## NiFeCr2 [Pmmm]
r2SCAN results
magnetic moment: 0.91 Bohr magnetons per atom

## AlZn2Mn [P4/mmm]
r2SCAN results
width of the photon-energy range with hyperbolic dispersion: 0.00 eV
mean imaginary part of the interband dielectric function from 800 to 2500 nm: 17

## Mg4La3Ge4 [Immm]
r2SCAN results
worst-axis ρ0λ: 39.1 ×10⁻¹⁶ Ω m²

## LaAu3Al [P63/mmc]
r2SCAN results
theoretical band gap in the presence of spin-orbit coupling: 0.00 eV